Simulation summary

| Formula | Space group | Method | Result |
|---|---|---|---|
| Nb₃Si₂ | No. 127 | MACE-MPA-0 (machine-learned potential) | cell volume (Z = 2) 156.8 Å³ |
| gamma-CuTi | - | PBEsol | unit cell volume 55.49 Å³; number of atoms in the cell 4 |
| Na₂RbAs | No. 166 | LDA | volume of the unit cell (hexagonal axes, 12 atoms) 333.7 Å³ |
| AuCdSb | F-43m | PBEsol | volume of the conventional unit cell 281.4 Å³; number of atoms in the cell 12; volume per atom 23.45 Å³ |
| In₂Sc₃N₅ | No. 139 | r²SCAN | cell volume 237.8 Å³; number of formula units Z 2 |
| Pd₈Fe₃ | No. 12 | r²SCAN | unit cell volume (22 atoms) 315.9 Å³ |
| hcp Hf | - | SCAN | cell volume 43.37 Å³; number of atoms in the cell 2 |
| ZrCaSi₂O₇ | No. 5 | MACE-MPA-0 (machine-learned potential) | volume of the conventional unit cell 283.5 Å³; number of atoms in the cell 22 |
| ReNbP₂ | No. 25 | PET-OMAD-S (machine-learned potential) | unit cell volume 57.98 Å³; number of formula units Z 1 |
| SnZnTl₂Se₄ | No. 121 | r2SCAN+rVV10 | unit-cell volume (Z = 2) 428.5 Å³ |
| Pd₆ZrSb | No. 123 | PET-MAD-S 1.6 (machine-learned potential) | unit cell volume (Z = 1) 130.2 Å³ |
| PtSrGe | No. 198 | r²SCAN | conventional cell volume (Z = 4) 290.9 Å³ |